Simulation summary

Q: What does DFT (PBEsol) give for Cu1 In4 Ni3 in Im-3m, #229?
A: The unit cell volume is 243.1 Å³ and the number of atoms in the cell is 16.

Q: What does r2SCAN meta-GGA give for Ir1 O5 Ru2 in Pmn21, #31?
A: The unit cell volume is 866.4 Å³, the number of atoms in the cell is 80 and the volume per atom is 10.83 Å³.

Q: What does PET-MAD-S 1.6 (machine-learned potential) give for Ag2 Na2 S1 Te1 in P4mm, #99?
A: The unit cell volume is 136.4 Å³, the number of formula units Z is 1 and the volume per atom is 22.74 Å³.

Q: What does r²SCAN+rVV10 give for Bi3 Ga1 S6 in Cmc21, #36?
A: The unit cell volume is 976.4 Å³ and the number of formula units Z is 4.

Task: estimate the r2SCAN meta-GGA result for Ag3InP2O8 in C2/m.
Answer: unit cell volume (28 atoms) 355.1 Å³

Task: estimate the DFT (PBE) result for Cr1 Ge1 Mn1 in Ima2, #46.
Answer: unit cell volume 485.6 Å³, number of formula units Z 12 and volume per atom 13.49 Å³

Q: What does TPSS give for O8 Pb1 Sr1 W2 in I-4, #82?
A: The unit cell volume (24 atoms) is 360.7 Å³.

Task: estimate the DFT (PBE) result for tetragonal Ruddlesden-Popper Sr3Hf2O7.
Answer: unit cell volume (Z = 2) 358.7 Å³ and volume per atom 14.95 Å³

Q: What does DFT (PBE) give for vacancy-ordered double perovskite Cs2ZrI6?
A: The unit cell volume (36 atoms) is 1759 Å³ and the volume per atom is 48.86 Å³.

Task: estimate the DFT (PBEsol) result for C1 Ge2 Si2 Ta1 in P3m1, #156 (remark: doubtful: the cell's symmetry or starting geometry may have kept it from a lower structure).
Answer: unit cell volume (6 atoms) 92.30 Å³

Task: estimate the AM05 result for Al2 Ga1 In1 N4 in C2/m, #12.
Answer: unit cell volume 154.5 Å³ and number of formula units Z 2

Q: What does r2SCAN meta-GGA give for Ti6Ir5Ge in C2/m?
A: The unit cell volume (24 atoms) is 358.8 Å³.